lonsdaleite silicon (under 2 GPa pressure) was studied in rSCAN, where its hole mass (harmonic mean over directions) equals 0.250 m_e. In the lab, Si (Fd-3m) at ambient pressure shows a hole mass of 0.49 m_e (300 K). Within HSE, CuHgAlTe3 (C2221) is found to have a calculated band gap of 1.3 eV. TlPaF6 (Cmme) was studied in r²SCAN, where its density equals 6.35 g/cm³ and its cohesive energy equals 5.31 eV/atom. AuTlAs (Cmce) was studied in r2SCAN+rVV10, where its density equals 10.66 g/cm³, its energy above competing phases equals 34 meV/atom, its cohesive energy equals 3.12 eV/atom and its states at Fermi level equals 0.04 per eV per atom.